Calculated properties

Within DFT (r2SCAN), MnNiSi in P-62m is found to have a 3d-projected electron count per Mn site in the occupied bands of 5.7, a normalized first moment of the occupied Mn 3d projected density of states about E<sub>F</sub> of -2.95 eV, a 3d-projected electron count per Ni site in the occupied bands of 8.9, a normalized first moment of the occupied Ni 3d projected density of states about E<sub>F</sub> of -2.69 eV, a 3p-projected electron count per Si site in the occupied bands of 3.3 and a normalized first moment of the occupied Si 3p projected density of states about E<sub>F</sub> of -4.37 eV.
Within DFT (r2SCAN), Ba<sub>4</sub>Cu<sub>3</sub>ScO<sub>9</sub> in Pm-3n is found to have a 2p-projected electron count per O site in the occupied bands of 5.2 and a normalized first moment of the occupied O 2p projected density of states about E<sub>F</sub> of -2.64 eV.
Sr<sub>2</sub>Au<sub>4</sub>GaSn<sub>3</sub> in P-4m2 was studied in DFT (r2SCAN), where its 5s-projected electron count per Sn site in the occupied bands equals 1.6, its normalized first moment of the occupied Sn 5s projected density of states about E<sub>F</sub> equals -7.55 eV, its 5p-projected electron count per Sn site in the occupied bands equals 3.2 and its normalized first moment of the occupied Sn 5p projected density of states about E<sub>F</sub> equals -3.00 eV.
Within DFT (r2SCAN), Zr3WFe8 in R3m is found to have a 4d-projected electron count per Zr site in the occupied bands of 3.2, a normalized first moment of the occupied Zr 4d projected density of states about E<sub>F</sub> of -2.34 eV, a 5d-projected electron count per W site in the occupied bands of 5.1, a normalized first moment of the occupied W 5d projected density of states about E<sub>F</sub> of -1.94 eV, a 3d-projected electron count per Fe site in the occupied bands of 6.7 and a normalized first moment of the occupied Fe 3d projected density of states about E<sub>F</sub> of -2.56 eV.
Zr<sub>2</sub>Fe<sub>7</sub> in C2/m was studied in DFT (r2SCAN), where its 4d-projected electron count per Zr site in the occupied bands equals 3.2, its normalized first moment of the occupied Zr 4d projected density of states about E<sub>F</sub> equals -2.39 eV, its 3d-projected electron count per Fe site in the occupied bands equals 6.7 and its normalized first moment of the occupied Fe 3d projected density of states about E<sub>F</sub> equals -2.55 eV.
Within r²SCAN+rVV10, ZnInGaBr<sub>4</sub> in P2<sub>1</sub>/m is found to have a 3d-projected electron count per Zn site in the occupied bands of 10, a centre of gravity of the occupied Zn 3d states with respect to the top of the valence band of -6.34 eV, a 5s-projected electron count per In site in the occupied bands of 2.0, a centre of gravity of the occupied In 5s states with respect to the top of the valence band of -2.20 eV, a 5p-projected electron count per In site in the occupied bands of 0.8 and a 4s-projected electron count per Ga site in the occupied bands of 2.0.
Al4IrRuNi2 in R-3m was studied in DFT (r2SCAN), where its 3d-projected electron count per Ni site in the occupied bands equals 8.9, its normalized first moment of the occupied Ni 3d projected density of states about E<sub>F</sub> equals -2.59 eV, its 4d-projected electron count per Ru site in the occupied bands equals 7.8, its normalized first moment of the occupied Ru 4d projected density of states about E<sub>F</sub> equals -2.87 eV, its 5d-projected electron count per Ir site in the occupied bands equals 8.3 and its normalized first moment of the occupied Ir 5d projected density of states about E<sub>F</sub> equals -3.87 eV.
Sr<sub>2</sub>VMoO<sub>6</sub> in Pmmm was studied in r²SCAN+U, where its 3d-projected electron count per V site in the occupied bands equals 3.0, its centre of gravity of the occupied V 3d states with respect to the top of the valence band equals -3.40 eV, its 4d-projected electron count per Mo site in the occupied bands equals 3.7, its centre of gravity of the occupied Mo 4d states with respect to the top of the valence band equals -5.09 eV, its 2p-projected electron count per O site in the occupied bands equals 5.1 and its centre of gravity of the occupied O 2p states with respect to the top of the valence band equals -4.33 eV.
La<sub>2</sub>Pd<sub>3</sub>Zn<sub>4</sub>Ga in P-4m2 was studied in DFT (r2SCAN), where its 3d-projected electron count per Zn site in the occupied bands equals 10, its normalized first moment of the occupied Zn 3d projected density of states about E<sub>F</sub> equals -7.38 eV, its 4s-projected electron count per Ga site in the occupied bands equals 1.4, its normalized first moment of the occupied Ga 4s projected density of states about E<sub>F</sub> equals -6.33 eV, its 4p-projected electron count per Ga site in the occupied bands equals 2.8 and its normalized first moment of the occupied Ga 4p projected density of states about E<sub>F</sub> equals -2.61 eV.
AgCu<sub>2</sub>MgO<sub>2</sub>(SeO<sub>4</sub>)<sub>2</sub> in P1 was studied in r²SCAN+U, where its 2p-projected electron count per O site in the occupied bands equals 5.0 and its centre of gravity of the occupied O 2p states with respect to the top of the valence band equals -3.45 eV.
YVFe10Co in Imm2 was studied in DFT (r2SCAN), where its 4d-projected electron count per Y site in the occupied bands equals 2.4, its normalized first moment of the occupied Y 4d projected density of states about E<sub>F</sub> equals -2.40 eV, its 3d-projected electron count per V site in the occupied bands equals 3.9, its normalized first moment of the occupied V 3d projected density of states about E<sub>F</sub> equals -2.23 eV, its 3d-projected electron count per Fe site in the occupied bands equals 6.7 and its normalized first moment of the occupied Fe 3d projected density of states about E<sub>F</sub> equals -2.55 eV.
Ca2Pt2Sb in C2/c was studied in DFT (r2SCAN), where its 5d-projected electron count per Pt site in the occupied bands equals 9.3, its normalized first moment of the occupied Pt 5d projected density of states about E<sub>F</sub> equals -3.23 eV, its 5s-projected electron count per Sb site in the occupied bands equals 1.7, its normalized first moment of the occupied Sb 5s projected density of states about E<sub>F</sub> equals -9.96 eV, its 5p-projected electron count per Sb site in the occupied bands equals 4.0 and its normalized first moment of the occupied Sb 5p projected density of states about E<sub>F</sub> equals -3.53 eV.
LaYbOs<sub>2</sub>Si<sub>2</sub> in P4mm was studied in DFT (r2SCAN), where its 4f-projected electron count per Yb site in the occupied bands equals 13.7, its normalized first moment of the occupied Yb 4f projected density of states about E<sub>F</sub> equals -0.37 eV, its 5d-projected electron count per Os site in the occupied bands equals 7.2, its normalized first moment of the occupied Os 5d projected density of states about E<sub>F</sub> equals -2.76 eV, its 3p-projected electron count per Si site in the occupied bands equals 2.8 and its normalized first moment of the occupied Si 3p projected density of states about E<sub>F</sub> equals -3.59 eV.
Within DFT (r2SCAN), MgCu<sub>3</sub>Zn<sub>9</sub> in C2/m is found to have a 3d-projected electron count per Cu site in the occupied bands of 9.8, a normalized first moment of the occupied Cu 3d projected density of states about E<sub>F</sub> of -3.76 eV, a 3d-projected electron count per Zn site in the occupied bands of 10 and a normalized first moment of the occupied Zn 3d projected density of states about E<sub>F</sub> of -7.95 eV.
Ba3Ga8 in Immm was studied in DFT (r2SCAN), where its 5p-projected electron count per Ba site in the occupied bands equals 5.9, its normalized first moment of the occupied Ba 5p projected density of states about E<sub>F</sub> equals -13.61 eV, its 4s-projected electron count per Ga site in the occupied bands equals 1.2, its normalized first moment of the occupied Ga 4s projected density of states about E<sub>F</sub> equals -6.21 eV, its 4p-projected electron count per Ga site in the occupied bands equals 2.4 and its normalized first moment of the occupied Ga 4p projected density of states about E<sub>F</sub> equals -2.55 eV.
Within DFT (r2SCAN), Ni<sub>2</sub>Rh<sub>9</sub>Ir in P4/mmm is found to have a 3d-projected electron count per Ni site in the occupied bands of 8.7, a normalized first moment of the occupied Ni 3d projected density of states about E<sub>F</sub> of -2.18 eV, a 4d-projected electron count per Rh site in the occupied bands of 8.2, a normalized first moment of the occupied Rh 4d projected density of states about E<sub>F</sub> of -3.11 eV, a 5d-projected electron count per Ir site in the occupied bands of 7.8 and a normalized first moment of the occupied Ir 5d projected density of states about E<sub>F</sub> of -3.77 eV.
Nd3OsO7 in Cmcm was studied in DFT (r2SCAN), where its 5d-projected electron count per Nd site in the occupied bands equals 1.2, its centre of gravity of the occupied Nd 5d states with respect to the top of the valence band equals -3.32 eV, its 5d-projected electron count per Os site in the occupied bands equals 5.3, its centre of gravity of the occupied Os 5d states with respect to the top of the valence band equals -4.23 eV, its 2p-projected electron count per O site in the occupied bands equals 4.9 and its centre of gravity of the occupied O 2p states with respect to the top of the valence band equals -3.05 eV.
Within r²SCAN+rVV10, PtAu<sub>2</sub>F<sub>6</sub> in P2<sub>1</sub>/c is found to have a 5d-projected electron count per Pt site in the occupied bands of 7.4, a centre of gravity of the occupied Pt 5d states with respect to the top of the valence band of -4.72 eV, a 5d-projected electron count per Au site in the occupied bands of 9.6, a centre of gravity of the occupied Au 5d states with respect to the top of the valence band of -2.34 eV, a 2p-projected electron count per F site in the occupied bands of 5.5 and a centre of gravity of the occupied F 2p states with respect to the top of the valence band of -5.43 eV.
Within r²SCAN+rVV10, La<sub>7</sub>FeBr<sub>12</sub> in R-3 is found to have a 4p-projected electron count per Br site in the occupied bands of 5.3 and a centre of gravity of the occupied Br 4p states with respect to the top of the valence band of -4.76 eV.
Y<sub>2</sub>TiIr<sub>4</sub>Ge<sub>3</sub> in P-4m2 was studied in DFT (r2SCAN), where its 4s-projected electron count per Ge site in the occupied bands equals 1.4, its normalized first moment of the occupied Ge 4s projected density of states about E<sub>F</sub> equals -9.82 eV, its 4p-projected electron count per Ge site in the occupied bands equals 2.9 and its normalized first moment of the occupied Ge 4p projected density of states about E<sub>F</sub> equals -4.18 eV.
FrRbSb<sub>3</sub> in Fmmm was studied in r²SCAN+rVV10, where its 4p-projected electron count per Rb site in the occupied bands equals 6.0, its centre of gravity of the occupied Rb 4p states with respect to the top of the valence band equals -12.15 eV, its 5s-projected electron count per Sb site in the occupied bands equals 1.7, its centre of gravity of the occupied Sb 5s states with respect to the top of the valence band equals -9.21 eV, its 5p-projected electron count per Sb site in the occupied bands equals 3.7 and its centre of gravity of the occupied Sb 5p states with respect to the top of the valence band equals -2.41 eV.
La<sub>4</sub>NiSn<sub>2</sub> in P2<sub>1</sub>/m was studied in DFT (r2SCAN), where its 5d-projected electron count per La site in the occupied bands equals 2.1, its normalized first moment of the occupied La 5d projected density of states about E<sub>F</sub> equals -1.74 eV, its 4f-projected electron count per La site in the occupied bands equals 0.2, its normalized first moment of the occupied La 4f projected density of states about E<sub>F</sub> equals -1.47 eV, its 3d-projected electron count per Ni site in the occupied bands equals 8.8 and its normalized first moment of the occupied Ni 3d projected density of states about E<sub>F</sub> equals -2.59 eV.
In<sub>6</sub>Ga in C2/m was studied in DFT (r2SCAN), where its 5s-projected electron count per In site in the occupied bands equals 1.2, its normalized first moment of the occupied In 5s projected density of states about E<sub>F</sub> equals -4.78 eV, its 5p-projected electron count per In site in the occupied bands equals 1.7, its normalized first moment of the occupied In 5p projected density of states about E<sub>F</sub> equals -3.42 eV, its 4s-projected electron count per Ga site in the occupied bands equals 1.3 and its normalized first moment of the occupied Ga 4s projected density of states about E<sub>F</sub> equals -5.50 eV.
Sr<sub>12</sub>Au<sub>5</sub>N<sub>2</sub> in C2/m was studied in DFT (r2SCAN), where its 5d-projected electron count per Au site in the occupied bands equals 9.9, its normalized first moment of the occupied Au 5d projected density of states about E<sub>F</sub> equals -4.90 eV, its 2p-projected electron count per N site in the occupied bands equals 4.9 and its normalized first moment of the occupied N 2p projected density of states about E<sub>F</sub> equals -2.24 eV.
Hf<sub>3</sub>Au<sub>2</sub>In<sub>3</sub> in P-62m was studied in DFT (r2SCAN), where its 5p-projected electron count per In site in the occupied bands equals 2.3 and its normalized first moment of the occupied In 5p projected density of states about E<sub>F</sub> equals -3.21 eV.
Hf3Zr3MnSb2 in P-62m was studied in DFT (r2SCAN), where its 5s-projected electron count per Sb site in the occupied bands equals 1.4, its normalized first moment of the occupied Sb 5s projected density of states about E<sub>F</sub> equals -10.37 eV, its 5p-projected electron count per Sb site in the occupied bands equals 3.7 and its normalized first moment of the occupied Sb 5p projected density of states about E<sub>F</sub> equals -3.71 eV.
Within DFT (r2SCAN), K<sub>3</sub>NpO<sub>4</sub>(OH)<sub>2</sub>·2H<sub>2</sub>O in P2<sub>1</sub>/c is found to have a 2p-projected electron count per O site in the occupied bands of 4.8, a centre of gravity of the occupied O 2p states with respect to the top of the valence band of -2.37 eV, a 1s-projected electron count per H site in the occupied bands of 0.3 and a centre of gravity of the occupied H 1s states with respect to the top of the valence band of -6.46 eV.
Within DFT (r2SCAN), Sr<sub>2</sub>PdTiO<sub>6</sub> in Fm-3m is found to have a 4d-projected electron count per Pd site in the occupied bands of 7.7, a centre of gravity of the occupied Pd 4d states with respect to the top of the valence band of -4.21 eV, a 3d-projected electron count per Ti site in the occupied bands of 2.1, a centre of gravity of the occupied Ti 3d states with respect to the top of the valence band of -3.62 eV, a 2p-projected electron count per O site in the occupied bands of 5.0 and a centre of gravity of the occupied O 2p states with respect to the top of the valence band of -2.55 eV.
Within DFT (r2SCAN), LaPtAu in Imm2 is found to have a 5d-projected electron count per La site in the occupied bands of 2.0, a normalized first moment of the occupied La 5d projected density of states about E<sub>F</sub> of -3.08 eV, a 4f-projected electron count per La site in the occupied bands of 0.2, a normalized first moment of the occupied La 4f projected density of states about E<sub>F</sub> of -2.50 eV, a 5d-projected electron count per Pt site in the occupied bands of 9.1 and a normalized first moment of the occupied Pt 5d projected density of states about E<sub>F</sub> of -2.94 eV.
CsTl(SeO4)2 in R-3 was studied in DFT (r2SCAN), where its 5p-projected electron count per Cs site in the occupied bands equals 6.0, its centre of gravity of the occupied Cs 5p states with respect to the top of the valence band equals -5.05 eV, its 6s-projected electron count per Tl site in the occupied bands equals 0.7, its centre of gravity of the occupied Tl 6s states with respect to the top of the valence band equals -5.53 eV, its 6p-projected electron count per Tl site in the occupied bands equals 0.7 and its centre of gravity of the occupied Tl 6p states with respect to the top of the valence band equals -4.04 eV.
Tb<sub>3</sub>Ru<sub>2</sub>Ge<sub>3</sub> in Cmcm was studied in DFT (r2SCAN), where its 5d-projected electron count per Tb site in the occupied bands equals 2.1, its normalized first moment of the occupied Tb 5d projected density of states about E<sub>F</sub> equals -2.23 eV, its 4d-projected electron count per Ru site in the occupied bands equals 7.4, its normalized first moment of the occupied Ru 4d projected density of states about E<sub>F</sub> equals -2.16 eV, its 4s-projected electron count per Ge site in the occupied bands equals 1.3 and its normalized first moment of the occupied Ge 4s projected density of states about E<sub>F</sub> equals -8.87 eV.
Within DFT (r2SCAN), KDyMo<sub>2</sub>O<sub>8</sub> in Pbcn is found to have a 3p-projected electron count per K site in the occupied bands of 6.0, a centre of gravity of the occupied K 3p states with respect to the top of the valence band of -10.81 eV, a 5d-projected electron count per Dy site in the occupied bands of 1.1, a centre of gravity of the occupied Dy 5d states with respect to the top of the valence band of -2.95 eV, a 4d-projected electron count per Mo site in the occupied bands of 3.4 and a centre of gravity of the occupied Mo 4d states with respect to the top of the valence band of -3.76 eV.